Simulation summary

- SbTe₂ (space group P3̄m1), partner: MgO(001), face: (0 0 1): DFT-r2SCAN (remark: relaxed again to a c axis 7% longer than its try's) work of adhesion to MgO(001) by r2SCAN 0.11 J/m², energy of the interface with MgO(001) by r2SCAN 1.04 J/m²